Simulation summary

[DFT-HSE06] monoclinic Pb₃TeO₄I₂ (C2), neutral Pb-site vacancy (V_Pb) (site 3 of 3), simulation box of 30 atoms: calculated widest DOS gap near the Fermi level EF = 2.712 eV, calculated energy separation between the highest filled and lowest empty states = 0.000 eV
[r²SCAN with HSE06 band edges] AlGaN₂ (000-1) contacted by PdCoO₂ (remark: this method failed its lab check): n-type SBH = 2.45 eV, p-type SBH = 1.74 eV
[r²SCAN+U] Mn₀.₅Ca₁.₅SiO₄ (Pnma), random substitutional alloy: avg. NN spacing (Mn–O) = 2.27 angstrom, avg. NN spacing (Ca–O) = 2.35 angstrom
[r²SCAN+rVV10] monoclinic NaTlGeCl₄ (P2₁/m): electron occupation of the 6s subshell per thallium atom = 1.9, band center ε_6s − E_VBM of occupied Tl states = -3.31 eV, electron occupation of the 6p subshell per thallium atom = 0.8, electron occupation of the 4s subshell per germanium atom = 1.8, band center ε_4s − E_VBM of occupied Ge states = -5.26 eV, electron occupation of the 4p subshell per germanium atom = 1.7
[r²SCAN+U] zircon-type gadolinium orthovanadate: rigidity modulus = 49 GPa, elastic modulus = 130 GPa
[DFT-HSE06] orthorhombic barium cadmium oxide BaCdO₂ (001) (Pnma), thickness t = 17.9 Å: surface ionisation energy = 6.0 eV
[r²SCAN+rVV10] hexagonal lanthanum ruthenium iodide La₂Ru₂I (P6₃/mmc): unscreened plasma frequency = 1.85 eV, RMS Fermi velocity = 3.55 ×10⁵ m/s, product of electrical resistivity ρ and carrier mean free path λ = 57.2 ×10⁻¹⁶ Ω m², lowest free-carrier plasma energy = 0.54 eV, plasma frequency along the direction where it is highest = 2.23 eV, resistivity scaling figure of merit ρλ for the best axis = 39.9 ×10⁻¹⁶ Ω m²
[DFT-HSE06] monoclinic sodium calcium chloride Na₂CaCl₄ (C2/m): calculated bandgap = 6.4 eV
[DFT-r2SCAN] V4O5(AsO4)2 (P1): net magnetization = 0.0 μ_B/atom
[isotropic Eliashberg theory in r²SCAN] orthorhombic zirconium tantalum carbide ZrTa₂C₃ (Immm): superconducting Tc within the isotropic approximation to Eliashberg theory = 6.7 K
[DFT-r2SCAN] rhombohedral copper platinum sulfide CuPt₄S₈ (R-3m): reflectivity (450 nm) = 43 %, reflectivity (550 nm) = 40 %, reflectivity (633 nm) = 40 %, reflectivity (650 nm) = 40 %
[DFT-HSE06] tetragonal barium strontium chloride BaSr₃Cl₈ (I4/mmm): calculated bandgap = 6.6 eV
[DFT-r2SCAN] hexagonal scandium hafnium sulfide ScHfS₃ (P-6c2): enthalpy of formation = -1.9 eV per atom
[r²SCAN+U+rVV10] orthorhombic tin vanadium oxide Sn₂VO₆ (Pmn2₁): crystal density = 6.29 g/cm3, E_hull (compound itself excluded from the hull) = 19 meV per atom
[DFT-r2SCAN] tetragonal intermetallic Ti₂Ru₃Al (P4/mmm): unscreened free-carrier plasma energy ħω_p = 4.95 eV, smallest principal value of unscreened ħω_p = 4.74 eV, lowest plasmon frequency = 16.13 eV, αs (opaque sample) = 46 %, visible light transmittance of a 10 nm film = 14 %, spectral width of the hyperbolic regime = 0.00 eV
[DFT-HSE06] tetragonal barium magnesium hafnium oxide BaMg₂Hf₂O₇ (I4/mmm): calculated Eg (direct) = 5.67 eV, calculated band gap with SOC = 5.20 eV, calculated lowest direct bandgap including spin-orbit interaction = 5.56 eV
[DFT-r2SCAN] orthorhombic intermetallic ScRu₆Ga₅ (Immm) (remark: metallic, and in good metals electrons carry most of the heat): B/G = 2.10, longitudinal sound velocity vL = 5.83 km/s, shear sound velocity = 3.14 km/s, Debye-averaged speed of sound = 3.51 km/s, TD = 434 K, minimum lattice thermal conductivity = 1.2 W/m-K
[r²SCAN+rVV10] Cmcm YGe(001) on Cmcm ZrSi(010): work of separation = 1.93 J/m2, shortest interfacial contact distance = 2.45 angstrom, ΔΦ (YGe relative to ZrSi) = -1.35 eV
[DFT-r2SCAN] D022 TiAl3 (I4/mmm): elastic modulus c11 = 210 GPa, elastic modulus c12 = 93.7 GPa, elastic modulus c13 = 48.8 GPa, elastic modulus c33 = 239 GPa, elastic modulus c44 = 106 GPa, elastic modulus c66 = 141 GPa; vs lab value: C11 = 217.7 GPa (tetragonal, single crystal), C12 = 57.7 GPa (tetragonal, single crystal), C13 = 45.5 GPa (tetragonal, single crystal), C33 = 217.5 GPa (tetragonal, single crystal), C44 = 92 GPa (tetragonal, single crystal), C66 = 116.5 GPa (tetragonal, single crystal)
[DFT-r2SCAN] Al0.633Sc0.367N (P63mc), random alloy: enthalpy of formation = -1.7 eV per atom
[Boltzmann equation in the hybrid HSE06] DyAsO4 (I41/amd): proportion of lattice thermal conductivity due to interband phonon tunnelling at 300 K (Boltzmann transport, HSE06) = 2.89 %, lattice thermal conductivity anisotropy ratio κ_max/κ_min at 300 K (BTE, HSE06) = 1.33, lowest principal lattice thermal conductivity κ_lat at T = 300 K with the HSE06 hybrid functional = 9.00 W/m-K, HSE06 mean relative line width of the phonon modes at 300 K from the Peierls-Boltzmann equation = 1.31 %, HSE06-BTE ⟨κl⟩ at 300 K = 10.01 W/m-K
[DFT-r2SCAN] Ba5Al5Si (P-6m2), (0001) surface, ending in half a plane of Ba over BaSi: E_vac − EF = 2.1 eV
[r²SCAN+rVV10] antifluorite K₂Te (111) with a fcc Pt (111) overlayer (remark: this method failed a lab check: work of separation): work of separation = 1.01 J/m2
[DD-RSH-CAM] orthorhombic strontium tin oxide (Pnma), O-site vacancy (V_O), on the 4c site with fractional coordinates (0.49, 0.25, 0.57) (remark: further charges may be stable): (2+/+) defect level above the top of the valence band = 3.56 eV, (2+/+) defect level below the bottom of the conduction band = 1.29 eV, (+/0) defect level above the top of the valence band = 3.73 eV, (+/0) defect level below the bottom of the conduction band = 1.12 eV